Simulation summary

AgPS (space group Pnma) by r²SCAN with spin–orbit coupling (remark: The undoped crystal's own electrons and holes change the coefficient by 10 μV/K or more up to 10¹⁹ per cm³ at 600 K and up to 10²⁰ at 900 K, and the second set's often at heavier doping and lower temperature too. Those values, of which some even have their sign reversed, hang on the gap, and on giving electrons and holes the same relaxation time. r2SCAN usually makes a gap too narrow. HSE06 gives these bands a gap of 0.89 eV) -> undoped Seebeck coefficient with scattering by density of states (300 K) 493 μV/K, undoped Seebeck coefficient with scattering by density of states (600 K) 215 μV/K, undoped Seebeck coefficient with scattering by density of states (900 K) 100 μV/K
Ag2ZnSiTe4 (space group I-4), on the lattice of Ag2ZnTiTe4 by HSE06 -> calculated band gap 1.47 eV
NaSmSe2 (space group R-3m), Br on Se's site by r²SCAN+rVV10 with HSE06 band edges (remark: 4f levels left out) -> transition level above valence band (+1/0) 2.50 eV, transition level below conduction band (+1/0) 0.04 eV
Ca3Sr2Ba4 (space group C2/m) by r2SCAN -> elastic constant (C46) 0.4 GPa
AgRhSr (space group Imma) by r2SCAN -> calculated band gap 0.00 eV
Rh5MgSc4 (space group P4/mmm) by r2SCAN -> plasma frequency 4.34 eV, rms Fermi velocity 6.66 ×10⁵ m/s, resistivity times mean free path 19.1 ×10⁻¹⁶ Ω m², lowest plasma frequency 4.18 eV, highest plasma frequency 4.64 eV, resistivity times mean free path along best axis 16.7 ×10⁻¹⁶ Ω m²
Bi4Mg5Ba (space group P-3m1), H_{i} center by DD-RSH-CAM -> transition level above valence band (+1/-1) 0.42 eV, transition level below conduction band (+1/-1) 0.13 eV
Nb3SeCl7 (space group P3m1) by r²SCAN with spin–orbit coupling -> valence spin splitting 0.00 meV, conduction spin splitting 0.00 meV